[PBE+D3(BJ)] monoclinic AsPS₃ (space group P2₁/c, #14), neutral point defect P(S) (site 2 of 3), supercell size: 40 atoms: average outward displacement of the defect's nearest neighbors = -0.086 Å, largest host-atom relaxation distance = 0.169 Å
[LDA] cubic strontium titanium trioxide (space group Pm3̄m, #221), neutral point defect Ti(Sr), supercell size: 35 atoms (remark: doubtful: the cell's symmetry or starting geometry may have kept it from a lower structure): average outward displacement of the defect's nearest neighbors = -0.066 Å, largest host-atom relaxation distance = 0.135 Å
[PBE] orthorhombic titanium tantalum carbide (TiTaC₂) (space group Pmm2, #25), neutral point defect Va(Ta), supercell size: 32 atoms: average outward displacement of the defect's nearest neighbors = 0.151 Å, largest host-atom relaxation distance = 0.288 Å
[PBE+D3(BJ)] L-antimony(III) oxide fluoride, neutral point defect Va(Sb), supercell size: 24 atoms: average outward displacement of the defect's nearest neighbors = 0.258 Å, largest host-atom relaxation distance = 1.025 Å
[PBE] rutile-type iridium(IV) oxide, neutral point defect Va(O), supercell size: 24 atoms: average outward displacement of the defect's nearest neighbors = -0.131 Å, largest host-atom relaxation distance = 0.209 Å
[LDA] rhombohedral Al₅P₄As (space group R3m, #160), neutral point defect Va(Al) (site 3 of 5), supercell size: 30 atoms: average outward displacement of the defect's nearest neighbors = -0.143 Å, largest host-atom relaxation distance = 0.149 Å
[PBEsol] rhombohedral cadmium hafnate (space group R3c, #161), neutral point defect Va(Cd), supercell size: 70 atoms: average outward displacement of the defect's nearest neighbors = 0.174 Å, largest host-atom relaxation distance = 0.182 Å
[PBEsol] Ga2AlN3 (space group Cm), neutral Ga vacancy (site 1 of 4), 24-atom cell: average outward displacement of the defect's nearest neighbors = 0.168 Å, largest host-atom relaxation distance = 0.173 Å